Calculated properties

## CsGdMo2O8 (P2/c), at 300 K
DFT (r2SCAN) results
median MFP of heat-carrying phonons: 2.5 nm
median velocity of the phonons responsible for heat conduction: 1.6 km/s
median lifetime of heat-carrying phonons: 1.9 ps

## Hf3Zr3PtPd (R3)
PBEsol+DMFT results
maximum long-time d-shell magnetic moment in the paramagnetic phase: 0.020 μB
maximum instantaneous local moment of a d shell: 0.847 μB
effective mass enhancement: 1.002

## triclinic BaSrSi$_{4}$O$_{4}$N$_{4}$ (P1)
r2SCAN shifted to the HSE06 gap results
RI at 589 nm (27° from the c axis): 1.81
refractive index at 589 nm for light polarized at 39° to a: 1.84
index of refraction at 44° to the b-axis for a wavelength of 589 nm: 1.84

## Sc2AlSnC (P4/mmm)
DFT (r2SCAN) results
E$_{form}$: -0.6 eV/atom

## junction between PbHf$_{x}$Ge$_{1-x}$O$_{3}$ (x = 0.25) and NaSbO$_{3}$, pseudomorphic on SrGeO$_{3}$(001)
a dielectric-dependent hybrid + spin-orbit coupling results
VBO (first layer relative to the second layer): 1.98 eV
calculated band gap E$_{g}$ of the first layer: 3.05 eV
calculated band gap E$_{g}$ of the second layer: 4.03 eV

## cubic diamond (C), H-S pair ($\mathrm{H_{i}}$–$\mathrm{S_{C}}$)
hybrid DFT (HSE06) results
(+1/0) donor level above the valence band: 4.03 eV
donor ionization energy (+1/0): 1.27 eV
acceptor ionization energy (0/−1): 5.24 eV
(0/−1) acceptor level below the conduction band: 0.06 eV

## tetragonal BaScAu(100) surface (P4/nmm), 12.0 Å thick layer
DFT-PBEsol results
density of states N(E) averaged over approximately E$_{F}$ ± 0.2 eV: 1.510 states/eV per atom

## Cr2RhB2 (Immm)
DFT (r2SCAN) results
remark: metallic, and in good metals electrons carry most of the heat
ratio of bulk modulus to shear modulus: 1.74
longitudinal sound velocity: 6.74 km/s
speed of sound (transverse waves): 3.85 km/s
average sound speed v$_{avg}$: 4.27 km/s
Debye temp.: 583 K
κ$_{min}$: 1.7 W/m-K

## orthorhombic La$_{2}$CoPt (Amm2)
DFT (r2SCAN) results
maximum ρλ over the transport axes: 26.8 ×10⁻¹⁶ Ω m²

## tetragonal BaAu$_{2}$GaSi (P4/nmm)
DFT (r2SCAN) results
volume per atom: 22 A^3/atom

## triclinic C$_{18}$H$_{14}$ClNO$_{4}$ (P$\bar{1}$)
r2SCAN+rVV10 results
splitting of the top two valence bands: 0.01 eV

## Hf3Ni4As4 (I-42m)
DFT (r2SCAN) results
conduction-band effective mass: 0.60 m_e

## rhombohedral Ba$_{4}$NiOs$_{2}$O$_{12}$ (R$\bar{3}$m)
r2SCAN+U results
mean atoms-in-molecules (AIM) charge on Ba: 1.62 e
mean atoms-in-molecules (AIM) charge on Ni: 1.40 e
mean atoms-in-molecules (AIM) charge on Os: 2.70 e
mean atoms-in-molecules (AIM) charge on O: -1.11 e

## orthorhombic CaCuAl$_{4}$ (Cmcm)
r2SCAN+rVV10 results
E$_{form}$: -0.3 eV/atom

## K2AgVS4 (Fddd), on the r2SCAN+rVV10 structure
r2SCANh results
calculated smallest direct band-gap energy E$_{g}$,dir: 2.27 eV

## monoclinic Li$_{4}$PbNiO$_{6}$ (C2)
r2SCAN+U results
O 2p electron count per atom (filled states): 5.0
VBM-referenced center of mass of the occupied O 2p partial DOS: -1.96 eV

## orthorhombic BaMo$_{2}$F$_{8}$ (Immm)
r2SCAN+U and HSE06 results
static dielectric constant: 7

## LaWC2 (Pnma)
DFT (r2SCAN) results
optical dielectric constant (real part, 633 nm): 4.4
imaginary part of the relative permittivity at 633 nm: 15

## HfPdAgAl (F-43m)
rev-vdW-DF2 results
density of states N(E) averaged over approximately E$_{F}$ ± 0.2 eV: 0.397 states/eV per atom
mean carrier speed at the Fermi energy: 5.180 10⁵ m/s

## orthorhombic GdScO$_{3}$ (Imma), 155Gd Mössbauer spectrum
DFT (r2SCAN) results
δ(Gd) relative to the SmPd$_{3}$ source: 0.55 mm/s
signed quadrupole coupling constant (QCC) of Gd: -8.82 mm/s
EFG tensor eigenvalue V$_{zz}$ for Gd: -20.0 ×10²¹ V/m²
(V$_{xx}$ − V$_{yy}$)/V$_{zz}$ at the Gd site: 0.63

## cubic MnRh$_{2}$Ga (Fm$\bar{3}$m)
DFT (LDA) results
density of states N(E) averaged over approximately E$_{F}$ ± 0.2 eV: 0.588 states/eV per atom
mean carrier speed at the Fermi energy: 2.141 10⁵ m/s
spin polarisation of the electronic states near the Fermi level: 89.12 %
maximum atom-resolved spin moment: 3.206 μB

## amorphous Al–Mg–O (28.6 at.% Al, 14.3 at.% Mg and 57.1 at.% O), Si substitutional on Al ($\mathrm{Si_{Al}}$)
hybrid DFT (HSE06) results
remark: this method failed its lab check; a learned potential made the glass
std. dev. of the +1/-1 charge transition level (above VBM, over sites): 0.15 eV

## BaAlH4I (C2/m)
r2SCAN shifted to the HSE06 gap results
long-wavelength refractive index: 1.88
high-frequency dielectric constant ε$_{∞}$: 3.52
optical constant n at 589 nm: 1.93
double refraction at long wavelengths: 0.023
Δn at 589 nm: 0.027
Abbe's number: 23

## h-YInO$_{3}$, Mg substitutional on Y ($\mathrm{Mg_{Y}}$), site at 0 0 0, multiplicity 2, Wyckoff letter a
r2SCAN with HSE06 band edges results
number of unpaired electrons in the +2 charge state: 1
number of unpaired electrons in the +1 charge state: 0.00
number of unpaired electrons in the 0 charge state: 1
number of unpaired electrons in the -1 charge state: 0.00